Computed values

compound, space group, method, remark, magnetic moment per formula unit [μB]
Rh2GeO5, P-1, HSE06, -, 0.00
Ta₃N₄, "I-4m2, tetragonal", r2SCAN, -, 0.00
Li₃Zr₁₂O₈N₈, "P2/m, monoclinic", r2SCAN, -, 0.00
FrCrTe2, R-3m, TASK, another spin order may be lower, 3.0
TiCo₄Sn, "F-43m, cubic", r2SCAN, -, 6.02
Cs₂NaVF₆, "C2/m, monoclinic", r2SCAN+U, -, 2.0
CaFe6Ga6, Immm, r2SCAN, the magnetic order is undecided, 0.00
Mn₂Ni₃Pd₃, "Pmmm, orthorhombic", r2SCAN, -, 10.87
Ti₂VH₆, "I4/mmm, tetragonal", r2SCAN, -, 1.67
CeAcB₁₂, "P4/mmm, tetragonal", r2SCAN, -, 0.00
Mn₂Ge, "P6₃/mmc, hexagonal", optPBE-vdW, other calculations of this phase find no net moment, 3.96
CrNiTe₂, "P-3m1, trigonal", AM05, another spin order may be lower, 2.63